We ran DFT-r2SCAN on Mg2Pd4Al3 [C2/m] and found that its elastic constant C44 is 42.6 GPa, its elastic constant C55 is 31.7 GPa, its elastic constant C66 is 50.2 GPa, its elastic constant C15 is 0.6 GPa, its elastic constant C25 is 26.1 GPa and its elastic constant C35 is 12.2 GPa. When triclinic HgRb2B9Se9 [#2] is calculated with DFT-r2SCAN, the elastic constant C11 is 15.0 GPa, the elastic constant C12 is 9.2 GPa, the elastic constant C13 is 13.9 GPa, the elastic constant C22 is 17.6 GPa, the elastic constant C23 is 14.2 GPa and the elastic constant C33 is 29.4 GPa.